Calculations on Ga2PdZnTe5 (space group P3m1, trigonal) with r2SCAN+rVV10 yield a crystal density of 6.09 g/cm^3, an energy above the lowest-energy combination of other phases of 100 meV/atom, a cohesive energy of 3.09 eV/atom and a density of states at the Fermi level of 0.30 per eV per atom.